Computed values

At the the free ion's multiplets level, praseodymium scandium oxide (No. 62) shows a free-ion μ_eff of the f ion at room temperature of 3.6 μB.